Simulation summary

Q: What does r2SCAN+U+rVV10 give for rhombohedral Ag2Cl6MnSn (R-3, no. 148)?
A: The unit cell volume (hexagonal axes) is 745.5 Å³ and the number of atoms in the cell is 30.

Task: estimate the hybrid DFT (HSE06) result for defect pyrochlore lead metastannate.
Answer: unit cell volume (80 atoms) 1192 Å³

Q: What does DFT (r2SCAN) give for trigonal AlMoN2 (P3m1, no. 156)?
A: The unit cell volume is 44.49 Å³ and the number of formula units Z is 1.

Q: What does DFT (PBEsol) give for orthorhombic Ba2O9SrTi3 (Amm2, no. 38)?
A: The volume of the conventional unit cell (Z = 2) is 373.2 Å³ and the volume per atom is 12.44 Å³.

Task: estimate the DFT (r2SCAN) result for tetragonal AlGa2Ir3 (P4/mmm, no. 123).
Answer: unit cell volume (6 atoms) 82.26 Å³

Q: What does DFT (r2SCAN) give for orthorhombic CoPW (Pnma, no. 62)?
A: The unit-cell volume (Z = 4) is 143.5 Å³.

Task: estimate the DFT (PBEsol) result for MnFe2Ni3 (Pmmm).
Answer: unit-cell volume 64.31 Å³, number of atoms in the cell 6 and volume per atom 10.72 Å³

Q: What does PET-OMAD-S (machine-learned potential) give for klockmannite copper(II) selenide?
A: The unit cell volume (Z = 6) is 232.4 Å³ and the volume per atom is 19.37 Å³.

Task: estimate the DFT (r2SCAN) result for tetragonal As4CsNa2 (P4/mmm, no. 123).
Answer: unit cell volume 174.2 Å³, number of atoms in the cell 7 and volume per atom 24.88 Å³

Q: What does DFT (PBEsol) give for orthorhombic Ga5La6Zn (Immm, no. 71)?
A: The conventional cell volume is 612.5 Å³ and the number of formula units Z is 2.

Task: estimate the PET-MAD-S 1.6 (machine-learned potential) result for WC (P63/mmc).
Answer: volume of the unit cell (4 atoms) 42.11 Å³

Task: estimate the MACE-MPA-0 (machine-learned potential) result for tetragonal Al3NiRu2 (P4/mmm, no. 123).
Answer: volume of the conventional unit cell (Z = 1) 78.76 Å³

Q: What does optB88-vdW give for AgSn3 (P-6m2)?
A: The cell volume V (4 atoms) is 104.2 Å³ and the volume per atom is 26.06 Å³.

Q: What does MACE-MPA-0 (machine-learned potential) give for SbCrO3 (R32)?
A: The unit cell volume (hexagonal axes, Z = 6) is 384.0 Å³.

Q: What does DFT (r2SCAN) give for rhombohedral AlAs2In3Sb2 (R3m, no. 160)?
A: The unit cell volume (hexagonal axes) is 726.2 Å³ and the number of formula units Z is 3.

Task: estimate the r2SCAN+rVV10 result for TlCuRh2Se4 (R3m).
Answer: conventional cell volume (hexagonal axes) 491.0 Å³ and number of formula units Z 3